* InMgCl5 (space group Immm): DFT (PBEsol) unit cell volume 373.1 Å³, number of formula units Z 2, volume per atom 26.65 Å³
* WVTe4 (space group Cm): r2SCAN+rVV10 unit cell volume (Z = 2) 299.9 Å³
* Al2ScSb3 (space group P-6m2): DFT (PBE) unit cell volume (6 atoms) 146.3 Å³
* PdNb2Te6 (space group C2/m): vdW-DF3-opt2 unit cell volume 479.5 Å³, number of formula units Z 2
* HfSnO4 (space group Pmma): PET-MAD-S 1.6 (machine-learned potential) unit cell volume 244.0 Å³, number of formula units Z 2
* TiNb3C2As2 (space group P3m1): DFT (PBEsol) unit cell volume 109.8 Å³, number of formula units Z 1
* hafnium ditelluride (space group C2/m): optB88-vdW unit cell volume (Z = 2) 190.9 Å³
* NiSr2Si3 (space group Pmm2): DFT-LDA unit cell volume 126.4 Å³, number of atoms in the cell 6